Computed values

Calculations on 3C-elemental silver with r²SCAN+rVV10 yield a unit-cell volume of 67.76 Å³ and a number of atoms in the cell of 4.

With DFT (r2SCAN), we obtain for rhombohedral Al4C6Zr3 (space group R-3m, #166) a volume of the unit cell (hexagonal axes, 39 atoms) of 474.8 Å³ and a volume per atom of 12.17 Å³.

With DFT (r2SCAN), we obtain for SrCaHf2O6 (space group P4mm) a unit cell volume (10 atoms) of 137.6 Å³ and a volume per atom of 13.76 Å³.

With vdW-DF2, we obtain for monoclinic Bi4GaIn5P2 (space group C2, #5) a volume of the unit cell of 894.3 Å³ and a number of formula units Z of 2.

With hybrid DFT (HSE06), we obtain for orthorhombic O4TiV2 (space group Cmmm, #65) a cell volume V (14 atoms) of 153.9 Å³.

With PET-OMat-S (machine-learned potential), we obtain for tetragonal C2In2Mn3Re3 (space group P-4m2, #115) (remark: not the ground state) a unit cell volume (Z = 1) of 135.2 Å³.

With DFT (r2SCAN), we obtain for tetragonal Li5MnN4 (space group P-42m, #111) a unit cell volume (Z = 1) of 93.30 Å³.

Calculations on hexagonal Cu2GaInO4 (space group P-6m2, #187) with DFT (PBEsol) yield a conventional cell volume of 196.1 Å³ and a number of formula units Z of 2.

Calculations on tetragonal MnPt4Si3Sr2 (space group P-4m2, #115) with DFT (r2SCAN) yield a unit cell volume of 186.9 Å³ and a number of atoms in the cell of 10.

With SG4, we obtain for monoclinic Hf5O2Zr (space group C2, #5) a volume of the conventional unit cell of 269.5 Å³, a number of formula units Z of 2 and a volume per atom of 16.84 Å³.

With DFT (PBEsol), we obtain for monoclinic Br3ClI2Rb2Te (space group Cm, #8) a volume of the unit cell of 656.4 Å³ and a number of atoms in the cell of 18.

Calculations on orthorhombic As2Cs2Ni (space group Cmcm, #63) with DFT (PBE) yield a cell volume of 669.2 Å³ and a number of atoms in the cell of 20.

Calculations on tetragonal AuBaGa2Si (space group I4mm, #107) with MS2 yield a volume of the conventional unit cell (10 atoms) of 217.1 Å³ and a volume per atom of 21.71 Å³.

Calculations on Pt10PbGe (space group Pmmm) with HISS yield a unit cell volume (Z = 1) of 186.8 Å³.

Calculations on monoclinic BeCdHgSe3 (space group Cm, #8) with DFT (r2SCAN) yield a volume of the unit cell of 295.1 Å³ and a number of formula units Z of 2.

Calculations on L12 Fe3Pt with EAM (force field) yield a unit cell volume (4 atoms) of 47.73 Å³ and a volume per atom of 11.93 Å³.